crystal  space group  system  method  result
Pt2AgCu3  P4/mmm  -  MACE-MPA-0 (machine-learned potential)  minimum optical phonon frequency ω_min at the Γ point (imaginary modes negative) 62.89 cm⁻¹
Cr1 Nb2 O6  C2/c  at 600 kelvin  r²SCAN+U  κL 3.0 W m⁻¹ K⁻¹; isotopically pure lattice thermal conductivity 3.0 W m⁻¹ K⁻¹; lattice thermal conductivity including grain-boundary scattering (100 nm grains) 2.6 W m⁻¹ K⁻¹; lattice thermal diffusivity 1.0 mm²/s; constant-volume heat capacity 2.91 MJ/(m³ K); anharmonic linewidth/frequency (heat-capacity-weighted, %) 4.3